First-principles data

Formula	Symmetry	Functional	Remark	Result
non-crystalline S₅₃Ge₂₉Sb₁₈	-	r2SCAN+rVV10	a learned potential made the glass	electronic dielectric constant 8.89; static dielectric constant 18.8
Fe2SbS3	Pm	r2SCAN	-	nearest neighbours (Fe–S) 2.22 Å; nearest neighbours (Sb–S) 2.50 Å